{"formula": "monoclinic FeTe₂O₅Br", "sg": "P2₁/c, no. 14", "xc": "HSEsol", "magnetic moment per formula unit [μB]": 0.00}